Computed values

* LaNiAs₂ (#129): r2SCAN intraband plasma frequency 3.82 eV, rms band velocity at the Fermi level 3.57 ×10⁵ m/s, product of resistivity and mean free path 14.7 ×10⁻¹⁶ Ω m², minimum plasma frequency 1.82 eV, plasma frequency along the direction where it is highest 4.49 eV, resistivity–mean free path product along the best axis 10.9 ×10⁻¹⁶ Ω m²
* KPdF₆ (#166): r2SCAN intraband plasma frequency 0.87 eV, rms band velocity at the Fermi level 1.04 ×10⁵ m/s, product of resistivity and mean free path 68.8 ×10⁻¹⁶ Ω m², minimum plasma frequency 0.73 eV, plasma frequency along the direction where it is highest 0.94 eV, resistivity–mean free path product along the best axis 60.5 ×10⁻¹⁶ Ω m²
* NiRhPt₂ (#139): r2SCAN intraband plasma frequency 5.50 eV, rms band velocity at the Fermi level 3.73 ×10⁵ m/s, product of resistivity and mean free path 7.29 ×10⁻¹⁶ Ω m², minimum plasma frequency 4.56 eV, plasma frequency along the direction where it is highest 5.91 eV, resistivity–mean free path product along the best axis 6.47 ×10⁻¹⁶ Ω m²
* Ca₃Rh₂Sn₇ (#65): r2SCAN intraband plasma frequency 4.01 eV, rms band velocity at the Fermi level 5.69 ×10⁵ m/s, product of resistivity and mean free path 18.4 ×10⁻¹⁶ Ω m², minimum plasma frequency 2.56 eV, plasma frequency along the direction where it is highest 4.58 eV, resistivity–mean free path product along the best axis 14.3 ×10⁻¹⁶ Ω m²